DFT results

Crystal, Symmetry, Method, Result
Pt₂S₃Tl, R3̄m, r2SCAN+rVV10, normalized first moment of the occupied S 3p projected density of states about the VBM -3.51 eV
Br₆CaI₂Pb₃, C2/m, r2SCAN+rVV10, normalized first moment of the occupied Br 4p projected density of states about the VBM -1.86 eV
AcAgMgTe₃, P2₁/m, r2SCAN+rVV10, normalized first moment of the occupied Te 5s projected density of states about the VBM -10.69 eV; Te 5p electron count per atom (filled states) 4.8; normalized first moment of the occupied Te 5p projected density of states about the VBM -2.19 eV
GeSr₃Te₄, Pmn2₁, r2SCAN+rVV10, normalized first moment of the occupied Te 5p projected density of states about the VBM -1.44 eV
GeKSe₃, P1̄, r2SCAN+rVV10, normalized first moment of the occupied Se 4p projected density of states about the VBM -2.14 eV
Cu6TaVS8, P-4m2, DFT (r2SCAN), normalized first moment of the occupied S 3p projected density of states about the VBM -3.71 eV
Br₅CuKPu, C2/c, r2SCAN+U, normalized first moment of the occupied Pu 5f projected density of states about the VBM -1.43 eV; Br 4p electron count per atom (filled states) 5.4; normalized first moment of the occupied Br 4p projected density of states about the VBM -3.13 eV
CaCl₅Cs₂Tl, P4/mmm, r2SCAN+rVV10, normalized first moment of the occupied Cl 3p projected density of states about the VBM -1.35 eV